Calculated properties

Compound  Functional  Remark  Result
Fe<sub>3</sub>Al<sub>2</sub>Si<sub>4</sub>(001) (Cmcm)/DyCl<sub>3</sub>(001) (Cmcm) interface  r2SCAN+rVV10  this method failed a lab check: work of separation  work of separation 0.714 J/m²
R-3 ZnTiO3(0001) on P63mc CdSe(0001)B, fit 2  r2SCAN+rVV10  -  work of separation 0.962 J/m²; shortest distance across 2.20 Å; interface dipole 0.199 eV
Bi<sub>2</sub>Se<sub>3</sub>O<sub>10</sub>(110) (C2/c)/CaF<sub>2</sub>(111) (Fm-3m) interface  r2SCAN+rVV10  -  work of separation 0.342 J/m²; shortest distance across 2.18 Å; interface dipole 0.405 eV
Cu(001)/PbF<sub>2</sub>(111) interface  r2SCAN+rVV10  this method failed a lab check: a work of adhesion's change between two substrates  work of separation 0.70 J/m²; work of adhesion (at most twice the metal's surface energy) 0.70 J/m²; contact angle 131 degrees
Al(111)/YOF(0001) interface  r2SCAN+rVV10  this method failed a lab check: a work of adhesion's change between two substrates  work of separation 0.30 J/m²; work of adhesion (at most twice the metal's surface energy) 0.30 J/m²; contact angle 135 degrees
Co(111) (Fm-3m)/NbB(001) (Cmcm) interface  r2SCAN+rVV10  -  work of separation 4.34 J/m²; shortest distance across 2.09 Å; contact potential 1.68 eV
I4/mmm In(001) on I4/mcm Ir3Si(001)  r2SCAN+rVV10  -  work of separation 3.42 J/m²; shortest distance across 2.72 Å; contact potential -1.35 eV
Pt(110) (Fm-3m)/Lu<sub>2</sub>SiO<sub>5</sub>(11-1) (C2/c) interface  r2SCAN+rVV10  this method failed a lab check: work of separation  work of separation 1.45 J/m²
MoP(10-11) (P-6m2)/AlPO<sub>4</sub>(0001) (P3<sub>1</sub>21) interface  r2SCAN+rVV10  this method failed a lab check: work of separation  work of separation 1.31 J/m²
C2/c LiTa3O8(010) on P-421m BaS3(001)  r2SCAN+rVV10  -  work of separation 0.572 J/m²; shortest distance across 2.50 Å; interface dipole 0.351 eV
C2/c BiO2(111) on Fd-3m Si(111)  r2SCAN+rVV10  -  work of separation 4.97 J/m²; shortest distance across 1.64 Å
MoB<sub>2</sub>(10-14) (R-3m)/Y<sub>3</sub>Ge<sub>4</sub>(001) (Cmcm) interface  r2SCAN+rVV10  -  work of separation 2.57 J/m²; shortest distance across 2.11 Å; contact potential 0.94 eV
SrSe(100) (Fm-3m)/SrCaSn(100) (Pnma) interface  r2SCAN+rVV10  -  work of separation 0.615 J/m²; shortest distance across 2.87 Å; interface dipole -0.0621 eV
BaMg<sub>2</sub>Sb<sub>2</sub>(0001) (P-3m1)/YOF(0001) (R-3m) interface  r2SCAN+rVV10  -  work of separation 0.474 J/m²; shortest distance across 1.99 Å; interface dipole 1.33 eV
HfMo<sub>2</sub>(111) (Fd-3m)/BaSi<sub>2</sub>O<sub>5</sub>(100) (Pnma) interface  r2SCAN+rVV10  this method failed a lab check: work of separation  work of separation 1.25 J/m²
Pm-3m MgAg(111) on P63mc CdBr2(0001) [4H polytype]  r2SCAN+rVV10  this method failed a lab check: work of separation  work of separation 0.331 J/m²
In(001) (I4/mmm)/Ta<sub>5</sub>N<sub>6</sub>(10-10) (P6<sub>3</sub>/mcm) interface, lattice match 2  r2SCAN+rVV10  -  work of separation 2.34 J/m²; shortest distance across 2.57 Å; contact potential 0.107 eV
Sc<sub>3</sub>InN(100) (Pm-3m)/SrCaSn(100) (Pnma) interface  r2SCAN+rVV10  this method failed a lab check: work of separation  work of separation 1.44 J/m²
P4/mbm Hf3Ge2(100) on Fm-3m SrO(100)  r2SCAN+rVV10  this method failed a lab check: work of separation  work of separation 2.03 J/m²
BaTiO<sub>3</sub>(010) (Amm2)/Bi<sub>2</sub>Al<sub>4</sub>O<sub>9</sub>(010) (Pbam) interface  r2SCAN+rVV10  -  work of separation 0.584 J/m²; shortest distance across 2.25 Å; interface dipole 1.00 eV
Cu<sub>2</sub>HgSiTe<sub>4</sub>(103) (I-42m)/Ba<sub>3</sub>Nb<sub>2</sub>O<sub>8</sub>(01-15) (R-3m) interface  r2SCAN+rVV10  -  work of separation 0.798 J/m²; shortest distance across 1.63 Å; interface dipole 0.628 eV
CdSe(100) (F-43m)/GdInO<sub>3</sub>(10-10) (P6<sub>3</sub>cm) interface  r2SCAN+rVV10  -  work of separation 1.07 J/m²; shortest distance across 2.17 Å; interface dipole 0.93 eV
Y<sub>2</sub>O<sub>3</sub>(110) (Ia-3)/CuCl(110) (F-43m) interface  r2SCAN+rVV10  -  work of separation 1.14 J/m²; shortest distance across 1.85 Å; interface dipole -2.34 eV
TiSi<sub>2</sub>(010) (Fddd)/WS<sub>2</sub>(0001) (P6<sub>3</sub>/mmc) interface  r2SCAN+rVV10  this method failed a lab check: work of separation  work of separation 0.38 J/m²